[DFT-r2SCAN] CuHfF2 (No. 13) (remark: the magnetic order is undecided): largest atomic magnetic moment = 0.10 μB, saturation magnetic polarisation Js = 0.02 T, absolute value of the spin polarization at EF = 7 %
[r2SCAN+rVV10] amorphous Si84Mg16 oxynitride with 30% N (remark: a learned potential made the glass): ion-clamped dielectric constant = 2.83, ε(0) = 6.32
[Boltzmann equation in PET-MAD, on a structure that the potential relaxed and DFT didn't] HfO2 (No. 60), temperature: 300, grain: 20: orientationally averaged lattice thermal conductivity κ_lat with grain-boundary scattering (d = 20 nm, T = 300 K, ML potential, BTE) = 4.13 W/(m·K)
[DFT-r2SCAN] Sm3SbO3 (C2/m) (remark: without LO-TO splitting): top zone-centre optical mode = 527 cm⁻¹
[DFT-r2SCAN] Ti2Nb5B (Cmcm): net spin moment = 0.00 μB/atom
[DFT-r2SCAN] YPd2GaSi (No. 129): mean Y Bader volume = 15.5 Å³, mean Pd Bader volume = 21.0 Å³, mean Ga Bader volume = 15.9 Å³, mean Si Bader volume = 14.9 Å³
[DFT-HSE06] Cd4S2TeSe (No. 119): V/N = 23.0 Å³ per atom
[LAK] Ru7Pd (Im-3m), on the lattice of Fe7Pd: electronic DOS in a window of about ±0.2 eV centered on the Fermi energy = 1.674 states/eV per atom
[r2SCAN with HSE06 band edges] Pr5Si2O8(SeO3)3F (No. 2), O_F (remark: 4f levels left out): charge-state transition level (+1/0) referenced to the VBM = 0.43 eV, charge-state transition level (+1/0) under the CBM = 5.15 eV, charge-state transition level (0/-1) referenced to the VBM = 1.31 eV, charge-state transition level (0/-1) under the CBM = 4.27 eV
[r2SCAN+U] MgCr4O8 (No. 166): E_form = -2.27 eV per atom
[DFT-PBEsol] Sc6RuP2 (No. 189) (remark: without LO-TO splitting): top zone-centre optical mode = 298 cm⁻¹
[DFT-r2SCAN] Lu2Co2Zn (Cmmm): V/N = 18.2 Å³ per atom